DFT results

Q: What does r2SCAN+D3(BJ) give for H2O in P4_2nm, tetragonal?
A: The cell volume V is 35.42 Å³ and the number of atoms in the cell is 6.

Task: estimate the MACE-MPA-0 (machine-learned potential) result for CsLiMgTe2 in C2/m, monoclinic.
Answer: unit-cell volume (20 atoms) 716.5 Å³

Task: estimate the r2SCAN+rVV10 result for LuAsSe in P4/nmm, tetragonal.
Answer: unit cell volume 124.8 Å³ and number of atoms in the cell 6

Task: estimate the r2SCAN+U result for Cu2CoF9 in P-3m1.
Answer: conventional cell volume 158.0 Å³ and number of formula units Z 1